First-principles data

LiCa2CeTe4 [P2/m]
functional: r²SCAN+rVV10
m$_{e}$* along [101]: 0.36 m_e
conduction-band effective mass along b: 0.42 m_e
m$_{e}$* along [10$\bar{1}$]: 4.3 m_e